Simulation summary

InGaN₂ (space group No. 122), N on the In site (N_In) / r2SCAN with HSE06 band edges / ZPL position for electron capture by a center of charge +2 0.96 eV / Franck–Condon shift for electron capture at charge +2 1.18 eV / average phonon energy ⟨ħω⟩ for electron trapping at a defect of charge +2 36 meV / lower bound on the electron–phonon coupling strength (Huang–Rhys S) for electron capture at defect charge +2 32.7 / classical barrier height Eb for radiationless electron capture at defect charge +2 0.01 eV
SnS2 (space group Fd-3m), Ga on Sn's site / r2SCAN with HSE06 band edges / ZPL position for electron capture by a center of charge 0 1.41 eV / Franck–Condon shift for electron capture at charge 0 0.66 eV / average phonon energy ⟨ħω⟩ for electron trapping at a defect of charge 0 27 meV / lower bound on the electron–phonon coupling strength (Huang–Rhys S) for electron capture at defect charge 0 24.5 / classical barrier height Eb for radiationless electron capture at defect charge 0 0.21 eV / PL band maximum ħω_max for radiative capture of a CBM electron in charge state 0 0.75 eV
HgIn4P4S (space group R3m), S vacancy / r2SCAN+rVV10 with HSE06 band edges / ZPL energy for hole capture by the +1 charge state 0.75 eV / relaxation energy for hole capture in charge state +1 0.67 eV / avg. phonon energy (h⁺ capture at q = +1) 15 meV / HR factor S, lower limit (h⁺ capture, charge state +1) 46.3 / classical nonradiative hole-trapping barrier (defect charge +1 before capture) 0.00 eV
orthorhombic SiSe2 (space group Ibam), As on Se's site / r2SCAN+rVV10 with HSE06 band edges / ZPL energy for hole capture by the -1 charge state 1.53 eV / relaxation energy for hole capture in charge state -1 0.28 eV / avg. phonon energy (h⁺ capture at q = -1) 46 meV / classical nonradiative hole-trapping barrier (defect charge -1 before capture) 1.43 eV / PL band maximum ħω_max for radiative capture of a VBM hole in charge state -1 1.26 eV / free-to-bound emission linewidth at 300 K (hole capture in charge state -1) 0.31 eV
K₃(SeO₄)F (space group No. 140), Sm atom occupying a K lattice site (Sm_K), Wyckoff site 8h, x = 0.19, y = 0.69, z = 0 / r2SCAN with HSE06 band edges (remark: further charges may be stable) / ZPL energy for hole capture by the 0 charge state 3.75 eV / relaxation energy for hole capture in charge state 0 1.45 eV / avg. phonon energy (h⁺ capture at q = 0) 49 meV / HR factor S, lower limit (h⁺ capture, charge state 0) 29.8 / classical nonradiative hole-trapping barrier (defect charge 0 before capture) 0.91 eV / PL band maximum ħω_max for radiative capture of a VBM hole in charge state 0 2.30 eV
BeCdGe2P4 (space group I-4), Pm on Cd's site / r2SCAN with HSE06 band edges / ZPL energy for hole capture by the -1 charge state 1.03 eV / relaxation energy for hole capture in charge state -1 0.30 eV / avg. phonon energy (h⁺ capture at q = -1) 24 meV / HR factor S, lower limit (h⁺ capture, charge state -1) 12.7 / classical nonradiative hole-trapping barrier (defect charge -1 before capture) 0.43 eV / PL band maximum ħω_max for radiative capture of a VBM hole in charge state -1 0.73 eV
olivine-type Ca₂SiSe₄, P atom occupying a Si lattice site (P_Si) / r2SCAN+rVV10 with HSE06 band edges / ZPL energy for hole capture by the 0 charge state 1.96 eV / relaxation energy for hole capture in charge state 0 0.59 eV / avg. phonon energy (h⁺ capture at q = 0) 24 meV / HR factor S, lower limit (h⁺ capture, charge state 0) 24.4 / classical nonradiative hole-trapping barrier (defect charge 0 before capture) 0.80 eV / PL band maximum ħω_max for radiative capture of a VBM hole in charge state 0 1.37 eV
CaTe₂O₅ (space group No. 14), Ca on the Te site (Ca_Te), 4e (0.35, 0.14, 0.49) / r2SCAN with HSE06 band edges (remark: further charges may be stable) / ZPL position for electron capture by a center of charge -1 2.68 eV / Franck–Condon shift for electron capture at charge -1 1.18 eV / average phonon energy ⟨ħω⟩ for electron trapping at a defect of charge -1 55 meV / lower bound on the electron–phonon coupling strength (Huang–Rhys S) for electron capture at defect charge -1 21.6 / classical barrier height Eb for radiationless electron capture at defect charge -1 0.48 eV / PL band maximum ħω_max for radiative capture of a CBM electron in charge state -1 1.50 eV